First-principles data

Formula & Space group & Case & Functional & Remark & Result \\
\hline
orthorhombic Pa$_2$PbNa$_2$O$_7$ & Imm2 & - & r2SCAN shifted to the HSE06 gap + SOC & - & static index of refraction (electronic only) 1.97; electronic part of the relative permittivity (ε$_{el}$) 3.90; index of refraction at 589 nm 2.02; birefringence Δn at long wavelengths 0.052; Δn(589 nm) 0.052; ν$_d$ 29 \\
rhombohedral SnCdS$_2$ & R$\bar{3}$m & - & PET-OMat-S (machine-learned potential) & without LO-TO splitting & highest Γ-point phonon frequency 229 cm⁻¹ \\
rhombohedral Ir$_2$Ac$_4$S & R$\bar{3}$m & - & r2SCAN+rVV10 & - & Im ε$_{inter}$ at ħω = 3 eV 11; Im ε$_{inter}$ at ħω = 5 eV 5.0 \\
orthorhombic ZnCa$_2$AsP & Cmc2$_1$ & at a temperature of 300 K & r²SCAN & - & third-order anharmonic force in classically sampled thermal configurations as a percent of the harmonic force 19; percentage contribution of four-phonon processes to the scattering of heat-carrying phonons 6; percentage contribution of tunneling to thermal conductivity 6 \\
TiSn2Se6 & C2/m & -3% biaxial strain in the (001) plane & rVV10 & - & V/N 25.1 Å3/atom \\
rhombohedral VNbCu$_2$O$_6$ & R3 & -4.5% [0001] uniaxial strain & r²SCAN & doubtful & direction-averaged hole mass m$_h$ (harmonic mean) 2.984 m0 \\
Cu$_2$O(110)/cubic GeTe(110) junction & - & - & r2SCAN+rVV10 & - & d$_{min}$ (film–substrate) 2.36 angstrom; interface dipole -0.163 eV \\
CaMg2Al2N4 & Cm & - & HSE06 & - & calculated smallest direct gap 3.50 eV; calculated band gap including spin-orbit coupling 3.40 eV \\
trigonal Sb$_2$Se(0001) slab & P$\bar{3}$m1 & top layer Sb, then Sb and Sb and, on the other side, top layer Se, then Sb & r2SCAN+rVV10 & - & surface energy averaged over both terminations 0.21 J m-2; cleavage energy 25.7 meV/Å^2; mean tensile surface stress averaged over in-plane directions 0.6 N/m \\
rhombohedral Mo$_6$BiSe$_8$ & R$\bar{3}$ & - & r²SCAN & - & intraband plasma frequency 1.42 eV; RMS Fermi velocity 1.84 ×10⁵ m/s; bulk resistivity × electron mean free path 47.0 ×10⁻¹⁶ Ω m²; smallest principal plasma frequency 1.23 eV; maximum plasma energy ħω_p 1.74 eV; ρλ along the most favorable axis 30.9 ×10⁻¹⁶ Ω m² \\
cubic ordered InAs$_{0.25}$P$_{0.75}$ & P$\bar{4}$3m & - & r2SCAN+rVV10 & - & energy above the hull (EAH) 4 meV/atom; energy of cohesion 3.39 eV atom⁻¹; volumetric mass density 4.98 g/cm3 \\
tetragonal Ga$_2$Ni$_4$Ca & P4$_2$/mnm & - & r²SCAN & - & Im ε$_{inter}$ at ħω = 0.5 eV 59; Im ε$_{inter}$ at ħω = 0.75 eV 46; Im ε$_{inter}$ at ħω = 1 eV 29; Im ε$_{inter}$ at ħω = 1.25 eV 38; Im ε$_{inter}$ at ħω = 1.5 eV 27; Im ε$_{inter}$ at ħω = 2 eV 18 \\